DFT results

compound  symmetry  case  functional  remark  result
Sr2Pd3AuSnGe3  Cm  -  HSE  doubtful: it includes the strain energy of another functional's geometry  ΔH_f -0.7 eV per atom
CdMnGe  No. 129  fixed CdMnSi cell  HSE  -  computed energy band gap 0.0 eV
KNbS4  No. 15  -  r2SCAN+rVV10  -  average K Bader charge 0.84 e; average Nb Bader charge 2.01 e; average S Bader charge -0.71 e
CsPuHCl6  No. 1  -  r2SCAN+rVV10  -  ΔH_f -1.9 eV per atom
C15H15N3O5Zn  No. 2  -  r2SCAN+rVV10  -  electron occupation of the 2p subshell per nitrogen atom 3.7; band center ε_2p − E_VBM of occupied N states -4.89 eV; electron occupation of the 1s subshell per hydrogen atom 0.7; band center ε_1s − E_VBM of occupied H states -5.47 eV; electron occupation of the 3d subshell per zinc atom 10; band center ε_3d − E_VBM of occupied Zn states -4.08 eV
WMoSn  No. 139  under 3 GPa  r²SCAN  -  minimum optical phonon frequency ω_min at the Γ point (imaginary modes negative) 66.63 cm-1
Cu2O3 (copper(III) oxide)  No. 43  -  r2SCAN shifted to the HSE06 gap  -  long-wavelength index of refraction 3.28; ε_inf 10.8; real refractive index (589 nm) 4.08; double refraction at long wavelengths 0.419; birefringence at 589 nm 0.495; direct absorption onset at α = 1 μm⁻¹ 1.56 eV
Mn2TiSnO6  No. 146  -  r2SCAN+U  -  magnitude of m_s(Mn) with SOC 4.17 μB
C14H13PS  No. 4  -  r2SCAN+rVV10  -  effective electron mass at 7° to the a direction 2.6 m_e; conduction-band effective mass along b 4.1 m_e; electron effective mass m_e* at 7° from the (001) normal 4.7 m_e
Sr3Pd2Al  No. 14  -  r²SCAN  -  V/N 29 Å^3/atom
scheelite-type potassium periodate  -  Sr_K center, Δμ from equilibrium with the host's decomposition products  r2SCAN with HSE06 band edges  further charges may be stable  E_form at the VBM (q = +1) -2.72 eV
Sc2ZnHfO6  No. 146  -  r²SCAN  -  static dielectric constant κ 20